Computed values

K1 Nb3 O10 Ra2 [Cmcm] by HSE06 hybrid DFT → mean atomic volume 15.7 Å³ per atom
La2 Sb1 [I4/mmm] by DFT (PBE) → magnetic moment 0.00 Bohr magnetons per atom
skippenite (Bi2Se2Te), atomically thin sheet, 3 ML by MACE-MPA-0+D3(BJ) (machine-learned potential) → cleavage energy Ecl 0.39 J/m^2
Al1 B1 P2 [R3m] by PET-OMAD-S (machine-learned potential) → Voigt–Reuss–Hill shear modulus 63.34 GPa, E_Hill 158.0 GPa, C11 174.3 GPa, C12 57.40 GPa, C13 54.85 GPa, C33 271.4 GPa
scandium oxyhydroxide (ScO(OH)) [Pmn21] by r2SCAN, for one domain at 0 K → absolute c-axis piezoelectric strain coefficient d33 4.7 pC/N
Co1 O2 Pt1 [R-3m] by DFT-LDA → average DOS within approximately ±0.2 eV of the Fermi level 0.213 states/eV per atom, mean magnitude of the group velocity on the Fermi surface 5.330 10⁵ m/s
zinc-blende SiGe [F-43m], +1% biaxial strain in the (001) plane, other dimensions held by HSE06 hybrid DFT → calculated band gap 1.05 eV [observed: Si0.5Ge0.5 (alloy, amorphous): optical gap = 1.45 eV (film, hydrogenated a-Si,Ge:H, about 50 at.% Ge, glow discharge, Tauc plot)]
Ca1 Cd2 Sb2 [P-3m1] by DFT (PBEsol) → B0 45 GPa
Fe1 Mo2 [P-3m1], (11-20) surface, 4.3 Å thick by DFT (PBEsol) → magnetic moment 0.71 Bohr magnetons per atom
Hf1 Li2 O6 Te1 [R3] by r2SCAN meta-GGA → calculated density 6.52 g cm⁻³, energy relative to the most stable decomposition products -10 meV per atom, cohesive energy (E_coh) 5.21 eV per atom
C3 Hf1 Zr2 [P-3m1] by DFT (PBEsol) → basal-plane resistivity due to electron-phonon scattering at 300 K 15.91 μΩ-cm, phonon contribution to the c-axis resistivity at 300 K 15.48 μΩ-cm, electron-phonon coupling constant λ 0.175, conduction-electron mean free path at 300 K 22.27 nm
Cu2 Zr1 [P6/mmm] by r2SCAN meta-GGA → formation energy -0.16 eV per atom